Calculated properties

HSE06 + spin-orbit coupling predicts that the interface of In0.1875Al0.8125Sb with AlSb grown on GaSb(001) has a CBM of AlSb relative to In0.1875Al0.8125Sb of 0.007 eV, a VBM of In0.1875Al0.8125Sb relative to AlSb of 0.141 eV, a computed energy gap of In0.1875Al0.8125Sb of 1.307 eV and a computed energy gap of AlSb of 1.456 eV.
a dielectric-dependent hybrid + spin-orbit coupling predicts that the interface of Y0.5Bi0.5ScO3 with CaSnO3 grown on CaSnO3(001) (remark: this method failed a lab check: barrier for electrons) has a CBM of CaSnO3 relative to Y0.5Bi0.5ScO3 of -1.000 eV.
HSE06 + spin-orbit coupling gives In0.5Al0.125Ga0.375As/In0.4375Al0.5625As0.875Sb0.125 on InP(001) a CBM of In0.4375Al0.5625As0.875Sb0.125 relative to In0.5Al0.125Ga0.375As of 0.481 eV, a VBM of In0.5Al0.125Ga0.375As relative to In0.4375Al0.5625As0.875Sb0.125 of 0.0224 eV, a computed energy gap of In0.5Al0.125Ga0.375As of 0.825 eV and a computed energy gap of In0.4375Al0.5625As0.875Sb0.125 of 1.33 eV.
HSE06 + spin-orbit coupling gives the interface of In0.25Al0.1875Ga0.5625As with Al0.4375Ga0.5625As0.9375Sb0.0625 grown on GaAs(001) a CBM of Al0.4375Ga0.5625As0.9375Sb0.0625 relative to In0.25Al0.1875Ga0.5625As of 0.389 eV, a VBM of In0.25Al0.1875Ga0.5625As relative to Al0.4375Ga0.5625As0.9375Sb0.0625 of 0.112 eV, a computed energy gap of In0.25Al0.1875Ga0.5625As of 1.26 eV and a computed energy gap of Al0.4375Ga0.5625As0.9375Sb0.0625 of 1.77 eV.
a dielectric-dependent hybrid + spin-orbit coupling predicts that the interface of SrZrO3 with BaSn0.75Ge0.25O3 grown on SrZrO3(001) (remark: this method failed a lab check: barrier for electrons) has a CBM of BaSn0.75Ge0.25O3 relative to SrZrO3 of -3.328 eV.
a dielectric-dependent hybrid + spin-orbit coupling predicts that the interface of Sr0.5Pb0.5ZrO3 with BiInO3 grown on BiInO3(001) (remark: this method failed a lab check: barrier for electrons) has a CBM of BiInO3 relative to Sr0.5Pb0.5ZrO3 of -0.923 eV.
HSE06 + spin-orbit coupling predicts that AlAs0.625P0.375/Al0.25Ga0.75As on GaAs(001) has a CBM of Al0.25Ga0.75As relative to AlAs0.625P0.375 of 0.250 eV, a VBM of AlAs0.625P0.375 relative to Al0.25Ga0.75As of -0.562 eV, a computed energy gap of AlAs0.625P0.375 of 1.935 eV and a computed energy gap of Al0.25Ga0.75As of 1.623 eV.
HSE06 + spin-orbit coupling predicts that the interface of InAs0.875P0.125 with InP grown on GaP0.3125Sb0.6875(001) has a CBM of InP relative to InAs0.875P0.125 of 0.407 eV, a VBM of InAs0.875P0.125 relative to InP of 0.510 eV, a computed energy gap of InAs0.875P0.125 of 0.445 eV and a computed energy gap of InP of 1.362 eV.